DFT results

[rev-vdW-DF2] NbMoS4 [R3m]: volume of the unit cell (hexagonal axes) = 329.1 Å³, number of formula units Z = 3, volume per atom = 18.29 Å³
[r²SCAN] CaGaP [P4/nmm, no. 129]: volume of the unit cell (Z = 2) = 140.5 Å³, volume per atom = 23.42 Å³
[PET-OMat-S (machine-learned potential)] Pb3SnCd2Te6 [P3m1, no. 156]: volume of the unit cell (12 atoms) = 393.1 Å³
[HSE03] PbSnSSe [R-3m, no. 166]: volume of the unit cell (hexagonal axes) = 646.4 Å³, number of atoms in the cell = 24
[HSE] V4Si3Ge [R3, no. 146]: volume of the unit cell (hexagonal axes) = 315.6 Å³, number of formula units Z = 3, volume per atom = 13.15 Å³
[BLYP] NaClO3 [P213, no. 198]: volume of the unit cell (Z = 4) = 310.0 Å³
[r²SCAN] Li3Nd2ErSe2S4 [P-3m1, no. 164]: volume of the unit cell (12 atoms) = 268.2 Å³
[MACE-MPA-0+D3(BJ) (machine-learned potential)] RbSc5Te8 [C2/m, no. 12]: volume of the unit cell (Z = 2) = 846.1 Å³, volume per atom = 30.22 Å³
[r²SCAN] V3Pb [P63/mmc]: volume of the unit cell (8 atoms) = 128.7 Å³
[MACE-MPA-0 (machine-learned potential)] CuPt4Ag3 [P3m1, no. 156]: volume of the unit cell (Z = 1) = 128.3 Å³
[r²SCAN+rVV10] AgNbSeS [R-3m, no. 166]: volume of the unit cell (hexagonal axes, 24 atoms) = 465.4 Å³
[r²SCAN+rVV10] GeTeSe [Immm, no. 71]: volume of the unit cell = 360.2 Å³, number of atoms in the cell = 12
[r²SCAN] Mg2SiO4 [Fd-3m, no. 227]: volume of the unit cell = 521.9 Å³, number of formula units Z = 8
[PET-OMAD-S (machine-learned potential)] HfTa3C4 [Pm-3m, no. 221]: volume of the unit cell (8 atoms) = 89.61 Å³
[r²SCAN] AmTeO5 [P-1]: volume of the unit cell = 192.1 Å³, number of formula units Z = 2, volume per atom = 13.72 Å³
[r²SCAN] ordered Zr0.75Ti0.25Co2 [R3m, no. 160]: volume of the unit cell (hexagonal axes, 36 atoms) = 490.0 Å³
[r²SCAN] MgVO2 [R-3m, no. 166]: volume of the unit cell (hexagonal axes, Z = 3) = 114.4 Å³
[MACE-MPA-0 (machine-learned potential)] ZrTiW12 [Cmmm, no. 65]: volume of the unit cell = 459.5 Å³, number of formula units Z = 2
[r²SCAN] MgPt2Ga [P63/mmc, no. 194]: volume of the unit cell = 132.8 Å³, number of atoms in the cell = 8
[LDA] KNbS3 [Amm2, no. 38]: volume of the unit cell = 221.5 Å³, number of atoms in the cell = 10
[GGA-PBEsol] CoNi3Al4 [Im-3m, no. 229]: volume of the unit cell (16 atoms) = 186.1 Å³, volume per atom = 11.63 Å³
[r²SCAN] Ac3Pa2N5S2 [I4/mmm, no. 139]: volume of the unit cell (24 atoms) = 483.1 Å³
[GGA-PBEsol] CaAu4In2 [I4/mmm, no. 139]: volume of the unit cell (14 atoms) = 282.9 Å³
[Stillinger-Weber (force field)] wurtzite ZnS: volume of the unit cell (Z = 2) = 78.99 Å³, volume per atom = 19.75 Å³